Compound, Symmetry, Case, Method, Remark, Result
PbAs₂Te₄, #12, (111) surface plane, r2SCAN+rVV10, -, surface energy 0.27 J m⁻²
Ga₃SbN₂, #36, -, PET-OMAD-S (machine-learned potential), -, volume per atom 15.5 Å³ per atom
calcium hafnium tin oxide Ca₂HfSnO₆, #14, holes, r2SCAN + SOC, -, maximum S²σ/τ at room temperature 20 ×10¹⁰ W/(m K² s); maximum S²σ/τ at 600 K 24 ×10¹⁰ W/(m K² s); maximum S²σ/τ at 900 K 25 ×10¹⁰ W/(m K² s)
CaZnGe₂N₄, #82, -, r²SCAN, -, C11 269 GPa; C12 101 GPa; C13 131 GPa; C33 131 GPa; C44 109 GPa; C66 58.3 GPa
C7H12N4O5, P21, -, HSE, -, calculated lowest direct bandgap 5.35 eV; calculated electronic band gap Eg with SOC included 5.32 eV
α-SrSiO₃, #15, "Sr 3d core level, reference: strontium, in space group 225", r²SCAN, -, EB measured from E_VBM 131.09 eV; shift in binding energy -3.11 eV; initial-state core-level shift -5.38 eV; relaxation contribution to the binding energy shift 2.27 eV
intermetallic Hf₂TaCo₂, #71, -, r²SCAN, -, interband ε2 at 3 eV 15; interband ε2 at 5 eV 9.6
cubic InP, #216, complex formed by a silicon atom occupying an indium lattice site and an oxygen atom occupying a phosphorus lattice site, HSE, -, pairing energy for Fermi level at the valence band maximum (positive = bound) 0.28 eV; pairing energy for Fermi level in the middle of the gap (positive = bound) 0.28 eV; pairing energy for Fermi level at the conduction band minimum (positive = bound) 1.18 eV; pairing energy for neutral pair from neutral constituents (positive = bound) 1.18 eV
intermetallic TaMnIrAl, #216, under uniaxial strain of +1.5% in the [111] direction, r²SCAN, without LO-TO splitting, highest phonon wavenumber at q = 0 (without LO–TO splitting) 321 cm⁻¹
intermetallic CuZn₆Ga₂, #71, -, r²SCAN, -, reflectance at 450 nm 72 %; reflectance at 550 nm 63 %; reflectance at 633 nm 74 %; reflectance at 650 nm 76 %
NbAu2 on diamond(110), -, -, r2SCAN with HSE06 band edges, this method failed its lab check, electron Schottky barrier 4.17 eV; hole Schottky barrier 1.13 eV
a-Al₁₉Si₁₁.₂Mg₆.₆Ti₁.₉O₆₁.₃, -, -, a learned potential, -, ρ 2.683 g/cm3; atom density 78.452 atoms/nm³; average cation coordination 4.324
C₄H₈N₁₀O₄, #14, -, r2SCAN+rVV10, -, electron m* (∥ a) 2.6 m₀; effective electron mass along c* 16 m₀; electron effective mass along the b axis 18 m₀
HoPS₄, #142, for T = 600 K, r²SCAN, -, median mean free path of heat-carrying phonons 24 nm; median vg of heat-carrying phonons 2.4 km s⁻¹; median phonon lifetime (heat-carrying modes) 9.7 ps
NaNd₃GeS₇, #173, for T = 300 K, r²SCAN, -, phonon frequency at which cumulative κ_lat reaches 50% of the total 38 cm⁻¹; phonon frequency at which cumulative κ_lat reaches 90% of the total 92 cm⁻¹
lithium barium arsenide LiBaAs, #194, -, rMGGAC, -, hole eff. mass (directional harmonic avg.) 0.369 m₀